When ScGaO₃ in C2/m, #12 (temperature: 300) is calculated with Boltzmann equation in r²SCAN, the directionally averaged lattice contribution to the thermal conductivity at 300 K (DFT, r2SCAN) is 21.9 W/(m·K), the lowest principal lattice thermal conductivity at 300 K from the phonon Boltzmann equation with r2SCAN force constants is 15.35 W/(m·K), the lattice thermal conductivity anisotropy ratio κ_max/κ_min at 300 K (BTE, r2SCAN) is 2.09, the mean relative phonon linewidth at 300 K (BTE, r2SCAN) is 0.99 % and the fraction of the phonon thermal conductivity carried by interband tunneling at 300 K (r2SCAN BTE) is 1.34 %.